[HSE06+BSE] BS (P-3m1, trigonal), in the BSe lattice: binding energy E_b of the lowest-energy direct exciton = 0.409 eV, photon energy of the first optically allowed exciton resonance = 3.182 eV, BSE refractive index at 589 nm = 2.638
[r2SCAN+U] perovskite SmCrO3: vibrational contribution to the free energy at 50 K = 66 meV per atom, vibrational contribution to the free energy at 100 K = 65 meV per atom, vibrational contribution to the free energy at 200 K = 57 meV per atom, vibrational contribution to the free energy at 298 K = 41 meV per atom, vibrational contribution to the free energy at 600 K = -42 meV per atom, vibrational contribution to the free energy at 1000 K = -209 meV per atom
[PBEsol + SOC] Ca2Ir2Cu (Immm): room-temperature resistivity = 14.0 μΩ-cm
[r2SCAN+rVV10] amorphous aluminum silicon boron oxide (Si/(Al+Si+B) = 0.29, B/(Al+Si+B) = 0.18) (remark: a learned potential made the glass): harmonic lattice specific heat C_V at 100 K = 0.259 J/g·K, harmonic lattice specific heat C_V at 150 K = 0.422 J/g·K, harmonic lattice specific heat C_V at 200 K = 0.564 J/g·K, harmonic lattice specific heat C_V at 250 K = 0.684 J/g·K, harmonic lattice specific heat C_V at room temperature = 0.784 J/g·K, harmonic lattice specific heat C_V at 400 K = 0.931 J/g·K